| compound | symmetry | system | functional | remark | result |
|---|---|---|---|---|---|
| orthorhombic Zr2PdCu intermetallic | Amm2 | - | r²SCAN | - | mean Bader basin volume (Zr) 15.5 Å³; mean Bader basin volume (Pd) 23.1 Å³; mean Bader basin volume (Cu) 19.2 Å³ |
| Y3PtN | Cmcm | - | r²SCAN | - | shear modulus 32.5 GPa; Young's modulus 88.3 GPa; Poisson ratio 0.36; density 7.61 g/cm³; hydrostatic bulk modulus 104 GPa; universal anisotropy index 4.0 |
| Rh(100)/monolayer PbI2 | - | - | r2SCAN+rVV10 | the sheet didn't stay whole | unrelaxed work of separation 1.987 J/m²; spacing 2.347 Å; work function of the contact 5.197 eV; change of vacuum level on adding the sheet 0.026 eV |
| K2CaSn2S4 | C2/m | - | r2SCAN+rVV10 | - | electron mass within layers 0.37 m_e; electron density of states mass 1.1 m_e; effective density of conduction states at 300 K 2.8e+19 per cm³; distance to the next conduction band 0.84 eV; hole mass 0.93 m_e; hole mass within layers 1.0 m_e |
| orthorhombic TlCuThSe3 (thallium copper thorium selenide) | Cmcm | Th-on-Cu antisite defect, in the growth that favours it most | r2SCAN+rVV10 with HSE06 band edges | - | formation energy with Fermi level at valence band top (charge +3) 0.76 eV; formation energy with Fermi level at valence band top (charge +2) 1.72 eV; formation energy with Fermi level at valence band top (charge +1) 3.25 eV; formation energy with Fermi level at valence band top (charge 0) 5.00 eV; formation energy with Fermi level at valence band top (charge -3) 11.78 eV |
| tetragonal Zr2Co2Ir2ZnAl | P-4m2 | - | r²SCAN | - | magnetic moment 0.00 μB/atom |
| monoclinic Rb2SiS3 | C2/m | - | r²SCAN | - | density-of-states mass of the electrons 1.15 mₑ; density-of-states mass of the holes 5.46 mₑ; electrons' least distance to the next band, among the states near their edge 0.78 eV; electron mass in the lightest direction 0.69 mₑ; electron mass in the heaviest direction 2.79 mₑ; distance from the electrons' edge to the other spin's 0.00 eV |
| orthorhombic Au5Sb3 (gold antimonide) | Pmm2 | - | HSE06 | doubtful | density of states within about 0.4 eV of the Fermi level 0.281 states/eV per atom |
| monoclinic MgAl2Se2S2 | C2 | - | HSE06 | - | formation energy -1.21 eV/atom |
| hexagonal Sc4C2TeSe | P-6m2 | - | r²SCAN | - | shear modulus 76.8 GPa; Young's modulus 188 GPa; Poisson ratio 0.23; density 4.93 g/cm³; hydrostatic bulk modulus 115 GPa; universal anisotropy index 0.01 |
| monoclinic NH4Gd(C2O4)2·H2O | P2/c | - | r2SCAN+rVV10 | - | mean on site force constant (N) 1008 N/m; mean on site force constant (H) 259 N/m; mean on site force constant (Gd) 263 N/m; mean on site force constant (C) 879 N/m; mean on site force constant (O) 446 N/m |
| hexagonal Ta4SnC2As(11-20) | P-6m2 | 4.9 Å film | r²SCAN | - | surface energy 2.18 J/m2 |
| Hf2CoCuSn2 | I-42d | temperature: 300 | r²SCAN | - | lattice thermal conductivity along c at 300 K by the Boltzmann equation in r2SCAN 12.09 W/(m K) |
| monoclinic Cs2Sr3Cl8 (cesium strontium chloride) | C2/m | - | HSE06 | - | theoretical least direct gap 6.64 eV; theoretical band gap with spin-orbit coupling 6.51 eV |
| HfZrCo | Fmmm | - | r2SCAN + SOC | - | orbital moments (spins along a, Co) 0.046 μB |
| delafossite silver gallium oxide | R-3m | F at the O position | HSE06 | further charges may be stable | transition level above valence band (+1/0) 1.98 eV; transition level below conduction band (+1/0) 0.04 eV |
| Ba4Sn2Bi5 | P2/m | - | r2SCAN+rVV10 | - | volume 37.5 Å³/atom |
| hexagonal BaRh2Sn intermetallic | P63/mmc | -3% biaxial strain in the (10-10) plane | r²SCAN | - | lattice constant c 10.86 Å; density 7.899 g/cm³; mean distance to the nearest neighbour 2.750 Å; shortest distance from Ba to its first shell of neighbours 3.117 Å; longest distance from Ba to its first shell of neighbours 3.117 Å; strain normal to the (10-10) plane 1.952 % |
| tetragonal Ca2Pb2AsP | P4mm | - | PET-OMAD-S (machine-learned potential) | - | formation energy -0.65 eV/atom |
| triclinic NiAu7Zn4 intermetallic | P-1 | - | r²SCAN | - | field gradient Vzz (Ni) 1.83 ×10²¹ V/m²; field gradient's asymmetry (Ni) 0.76; quadrupole coupling size (Ni) 7.17 MHz; highest NQR line (Ni) 3.92 MHz |
| tetragonal ScGeMoO6 | P42nm | - | HSE06 | - | sizes of the largest moments within atomic spheres (Mo) 0.52 μB |
| orthorhombic CeAuOS | Cmme | - | PBEsol+SOC | doubtful: the run may have ended in a false, metastable or unconverged electronic or spin state | magnetic moment 0.21 μB/atom |
| FeTi4S8 | C2/m | (31-2) surface | r²SCAN | - | work function 5.12 eV |
| orthorhombic ZrRh intermetallic | Pnma | - | r²SCAN | - | plasma energy (a) 3.2 eV; plasma energy (b) 3.4 eV; plasma energy (c) 2.8 eV |
| rhombohedral YHI2 | R3m | - | r2SCAN+rVV10 | - | exfoliation energy 14.9 meV/Å²; exfoliation energy 51 meV/atom; layer ionisation energy 6.35 eV |
| tetragonal Pt2CuIn intermetallic | P4/mmm | - | r²SCAN | - | formation energy -0.43 eV/atom |
| orthorhombic Hf2Ni3Si5 (hafnium nickel silicide) | Ibam | - | r²SCAN | - | volume 13.6 Å³/atom |
| melt-quenched amorphous C0.8B0.15Si0.05 (2.049 g/cc) | - | - | r2SCAN+rVV10 | a learned potential made the glass | Young's modulus 209 GPa; mean coordination 3.21; mean bond length 1.536 Å; formation energy 0.513 eV/atom; pressure -2.0 GPa |
| BaNi3Ge2 | C2/m | - | r²SCAN | - | resistivity times mean free path along worst axis 40.0 ×10⁻¹⁶ Ω m² |
| monoclinic RbZnMnCl5 (rubidium zinc manganese chloride) | C2/c | - | r2SCAN+U+rVV10 shifted to the HSE06 gap | - | onset of direct absorption at 1 per μm 5.39 eV; theoretical onset above band gap 0.39 eV; onset of direct absorption at 10 per μm 5.64 eV; direct absorption at 589 nm 0.00 per μm; efficiency of an ideal solar cell 0.5 μm thick by direct absorption 0.0 % |
| Cu2BeGeS4 | I-42m | - | r²SCAN | - | formation energy -0.59 eV/atom |
| AgGaS2 | R3m | - | HSE06 | - | electron effective mass 0.31 m_e |